Calculated properties

We ran r2SCAN+SOC on electron carriers in zinc orthostannate (space group Cmmm, No. 65) and found that its highest power factor over relaxation time (300 K) is 1.8 ×10¹⁰ W/(m K² s), its highest power factor over relaxation time (600 K) is 5.1 ×10¹⁰ W/(m K² s) and its highest power factor over relaxation time (900 K) is 9.2 ×10¹⁰ W/(m K² s).
When electron carriers in tetragonal double perovskite barium holmium tantalate is calculated with r2SCAN+SOC, the highest power factor over relaxation time (with a coefficient of at least 100 microvolt per K, 300 K) is 19 ×10¹⁰ W/(m K² s).
We ran r2SCAN+SOC on electrons in Ca3GeO (space group Pnma) (remark: The undoped crystal's own electrons and holes change the coefficient by 10 μV/K or more up to 10¹⁸ per cm³ at 600 K and up to 10¹⁹ at 900 K, and the second set's often at heavier doping and lower temperature too. Those values hang on the gap, and on giving electrons and holes the same relaxation time. r2SCAN usually makes a gap too narrow. HSE06 gives these bands a gap of 0.65 eV) and found that its highest power factor over relaxation time (600 K) is 13 ×10¹⁰ W/(m K² s) and its highest power factor over relaxation time (900 K) is 22 ×10¹⁰ W/(m K² s).
When electron carriers in Sr₂CaO₃ (space group P-3m1, No. 164) is calculated with r2SCAN+SOC, the highest power factor over relaxation time (300 K) is 11 ×10¹⁰ W/(m K² s), the highest power factor over relaxation time (600 K) is 30 ×10¹⁰ W/(m K² s) and the highest power factor over relaxation time (900 K) is 54 ×10¹⁰ W/(m K² s).
We ran r2SCAN+SOC on p-type transport in ordered GeSe₀.₂₅S₀.₇₅ (space group Pm, No. 6) (remark: The undoped crystal's own electrons and holes change the coefficient by 10 μV/K or more up to 10¹⁹ per cm³ at 900 K, and the second set's often at heavier doping and lower temperature too. Those values hang on the gap, and on giving electrons and holes the same relaxation time. r2SCAN usually makes a gap too narrow. HSE06 gives these bands a gap of 1.05 eV) and found that its highest power factor over relaxation time (with a coefficient of at least 100 microvolt per K, 300 K) is 17 ×10¹⁰ W/(m K² s).
When electron carriers in cubic double perovskite strontium magnesium tungstate is calculated with r2SCAN+SOC, the highest power factor over relaxation time (300 K) is 34 ×10¹⁰ W/(m K² s), the highest power factor over relaxation time (600 K) is 57 ×10¹⁰ W/(m K² s) and the highest power factor over relaxation time (900 K) is 66 ×10¹⁰ W/(m K² s).
We ran r2SCAN+SOC on p-type transport in La₂MgZnS₅ (space group Cmc2₁, No. 36) and found that its highest power factor over relaxation time (with a coefficient of at least 100 microvolt per K, 300 K) is 7.0 ×10¹⁰ W/(m K² s).
We ran r2SCAN+SOC on p-type transport in Ba₃Rh(CN)₃ (space group P6₃/m, No. 176) (remark: The undoped crystal's own electrons and holes change the coefficient by 10 μV/K or more up to 10¹⁹ per cm³ at 600 K and up to 10²⁰ at 900 K, and the second set's often at heavier doping and lower temperature too. Those values, of which some even have their sign reversed, hang on the gap, and on giving electrons and holes the same relaxation time. r2SCAN usually makes a gap too narrow. HSE06 gives these bands a gap of 0.97 eV) and found that its highest power factor over relaxation time (300 K) is 18 ×10¹⁰ W/(m K² s), its highest power factor over relaxation time (600 K) is 27 ×10¹⁰ W/(m K² s) and its highest power factor over relaxation time (900 K) is 31 ×10¹⁰ W/(m K² s).
We ran r2SCAN+SOC on holes in monazite-type BiPO4 (space group P21/c) and found that its highest power factor over relaxation time (300 K) is 11 ×10¹⁰ W/(m K² s), its highest power factor over relaxation time (600 K) is 21 ×10¹⁰ W/(m K² s) and its highest power factor over relaxation time (900 K) is 24 ×10¹⁰ W/(m K² s).
We ran HSE06+SOC on electrons in CoPdP (space group P4/nmm) and found that its highest power factor over relaxation time (300 K) is 1.7 ×10¹⁰ W/(m K² s), its highest power factor over relaxation time (600 K) is 8.2 ×10¹⁰ W/(m K² s) and its highest power factor over relaxation time (900 K) is 15 ×10¹⁰ W/(m K² s).
When p-type transport in Mg₂CdZnO₄ (space group I-42m, No. 121) is calculated with HSE06+SOC, the highest power factor over relaxation time (300 K) is 15 ×10¹⁰ W/(m K² s), the highest power factor over relaxation time (600 K) is 39 ×10¹⁰ W/(m K² s) and the highest power factor over relaxation time (900 K) is 51 ×10¹⁰ W/(m K² s).
When p-type transport in Ca₆ZrS₈ (space group Fm-3m, No. 225) is calculated with r2SCAN+SOC, the highest power factor over relaxation time (300 K) is 10 ×10¹⁰ W/(m K² s), the highest power factor over relaxation time (600 K) is 27 ×10¹⁰ W/(m K² s) and the highest power factor over relaxation time (900 K) is 38 ×10¹⁰ W/(m K² s).
We ran HSE06+SOC on electron carriers in Ca₃Ga₂As₄ (space group Pnnm, No. 58) and found that its highest power factor over relaxation time (300 K) is 12 ×10¹⁰ W/(m K² s), its highest power factor over relaxation time (600 K) is 26 ×10¹⁰ W/(m K² s) and its highest power factor over relaxation time (900 K) is 39 ×10¹⁰ W/(m K² s).
When electron carriers in Hf₂ZrPt₄Sb₄ (space group I-42m, No. 121) is calculated with r2SCAN+SOC (remark: The undoped crystal's own electrons and holes change the coefficient by 10 μV/K or more up to 10¹⁸ per cm³ at 900 K, and the second set's often at heavier doping and lower temperature too. Those values hang on the gap, and on giving electrons and holes the same relaxation time. HSE06 gives these bands a gap of 1.33 eV), the highest power factor over relaxation time (300 K) is 17 ×10¹⁰ W/(m K² s), the highest power factor over relaxation time (600 K) is 46 ×10¹⁰ W/(m K² s) and the highest power factor over relaxation time (900 K) is 69 ×10¹⁰ W/(m K² s).
When p-type transport in YAgP₂S₆ (space group P-31c, No. 163) is calculated with HSE06+SOC, the highest power factor over relaxation time (300 K) is 15 ×10¹⁰ W/(m K² s), the highest power factor over relaxation time (600 K) is 21 ×10¹⁰ W/(m K² s) and the highest power factor over relaxation time (900 K) is 23 ×10¹⁰ W/(m K² s).
When p-type transport in zinc-blende ZnSe is calculated with HSE06+SOC, the highest power factor over relaxation time (300 K) is 6.7 ×10¹⁰ W/(m K² s), the highest power factor over relaxation time (600 K) is 25 ×10¹⁰ W/(m K² s) and the highest power factor over relaxation time (900 K) is 52 ×10¹⁰ W/(m K² s).